Calculations on Al₄Pd₅Y (space group P4/mmm) (+1.5% uniaxial strain along [100]) with r2SCAN+SOC (remark: doubtful: the k-mesh, or the interpolation on it, may be too coarse) yield an energy relative to the unstrained structure of 1.283 meV per atom and a uniaxial stress (tension positive) of 1.663 GPa.
Calculations on Cl₆HgNa₂Pb (space group R3) (+1.5% uniaxial strain along [1-100], other dimensions held) with DFT-LDA yield an energy relative to the unstrained structure of 0.730 meV per atom and a uniaxial stress (tension positive) of 0.644 GPa.
Calculations on chalcopyrite zinc silicon nitride (-2% biaxial strain in the (110) plane) with DFT (PBEsol) yield an energy relative to the unstrained structure of 11.39 meV per atom and an average of the two in-plane principal stresses (tension taken as positive) of -9.069 GPa.
Calculations on CuAl2-type NiTa₂ (space group I4/mcm) (+2% biaxial strain in the (100) plane) with EAM (force field) yield an energy relative to the unstrained structure of 4.961 meV per atom and an average of the two in-plane principal stresses (tension taken as positive) of 2.484 GPa.
Calculations on α-molybdenum ditelluride (+2.25% uniaxial strain along [1-100], other dimensions held) with rev-vdW-DF2 yield an energy relative to the unstrained structure of 4.586 meV per atom and a uniaxial stress (tension positive) of 2.569 GPa.
With DFT (PBEsol), we obtain for AgCuFr₂O₄ (space group Amm2) (+2% uniaxial strain along [100]) an energy relative to the unstrained structure of 3.533 meV per atom and a uniaxial stress (tension positive) of 2.417 GPa.
With PET-MAD-S 1.6 (machine-learned potential), we obtain for Al₃Pt₂ (space group P3̄m1) (-1% uniaxial strain along [11-20]) an energy relative to the unstrained structure of 0.930 meV per atom and a uniaxial stress (tension positive) of -1.853 GPa.
Calculations on AsClSr₂ (space group R3̄m) (+3% biaxial strain in the (0001) plane, other dimensions held) with r2SCAN+rVV10 yield an energy relative to the unstrained structure of 14.62 meV per atom and an average of the two in-plane principal stresses (tension taken as positive) of 2.399 GPa.
With DFT (r2SCAN), we obtain for AlAs₃Ga₃P (space group Pmm2) (+1.5% uniaxial strain along [010], other dimensions held) an energy relative to the unstrained structure of 2.289 meV per atom and a uniaxial stress (tension positive) of 2.176 GPa.
With PET-OMat-S (machine-learned potential), we obtain for manganese mononitride (MnN) (space group I4/mmm) (+2% biaxial strain in the (001) plane) an energy relative to the unstrained structure of 4.988 meV per atom and an average of the two in-plane principal stresses (tension taken as positive) of 3.792 GPa.
Calculations on AsGaInN (space group R3m) (-1% biaxial strain in the (0001) plane) with DFT-LDA yield an energy relative to the unstrained structure of 2.001 meV per atom and an average of the two in-plane principal stresses (tension taken as positive) of -1.678 GPa.
With SCAN, we obtain for bismuth oxyselenide (Bi₂O₂Se) (space group I4/mmm) (+2.4% shear strain between [100] and [001]) an energy relative to the unstrained structure of 0.329 meV per atom and a stress in shear of 0.262 GPa.